Within DFT (r2SCAN), Ca6PdZn5 (Cmmm, #65) is found to have an electron occupation of the 4d subshell per palladium atom of 9.7, an occupied Pd 4d band center relative to the Fermi level of -2.66 eV, an electron occupation of the 3d subshell per zinc atom of 10 and an occupied Zn 3d band center relative to the Fermi level of -7.20 eV.
TiTa2Nb6 (C2/m) was studied in DFT (r2SCAN), where its bare plasma frequency ω_pl equals 5.43 eV, its root-mean-square Fermi velocity equals 3.80 ×10⁵ m/s, its interconnect figure of merit ρλ equals 7.09 ×10⁻¹⁶ Ω m², its ω_p,min equals 5.20 eV, its highest plasma frequency ω_p in any direction equals 5.64 eV and its best-axis ρλ equals 6.77 ×10⁻¹⁶ Ω m².
Within DFT (r2SCAN), the (001) ScTi2C2N surface (I4/mmm, #139) is found to have an E_surf of 1.39 J m-2.
Within DFT (r2SCAN), the (10-14) Zn2AuInS4 surface (R-3m, #166) is found to have an E_surf of 0.48 J m-2.
Within HSE12s, IrPdCuGa (F-43m) (at 10 GPa) is found to have a calculated E_g of 0.00 eV.
Within r2SCAN+rVV10, C14H20CoN18S2 (P-1, #2) is found to have an elastic constant C44 of 7.9 GPa, an elastic constant C55 of 6.5 GPa, an elastic constant C66 of 8.8 GPa, an elastic constant C14 of 0.3 GPa, an elastic constant C15 of -2.1 GPa and an elastic constant C16 of -5.7 GPa.
Sc2Rh4Pd2B (I4/mmm, #139) was studied in DFT (r2SCAN), where its mean atoms-in-molecules (AIM) charge on Sc equals 1.65 e, its mean atoms-in-molecules (AIM) charge on Rh equals -0.59 e, its mean atoms-in-molecules (AIM) charge on Pd equals -0.56 e and its mean atoms-in-molecules (AIM) charge on B equals 0.20 e.
Within r2SCAN + SOC, electrons in the conduction band of Sr3Al3TaSi2O14 (P321, #150) (remark: The electrons are so heavy that they may hop rather than move in bands, which the calculation assumes) is found to have an absolute Seebeck coefficient S(T = 900 K) at doping level N = 1e+18 cm⁻³ of -795 uV/K, an absolute Seebeck coefficient S(T = 900 K) at doping level N = 1e+19 cm⁻³ of -597 uV/K, an absolute Seebeck coefficient S(T = 900 K) at doping level N = 1e+20 cm⁻³ of -398 uV/K and an absolute Seebeck coefficient S(T = 900 K) at doping level N = 1e+21 cm⁻³ of -192 uV/K.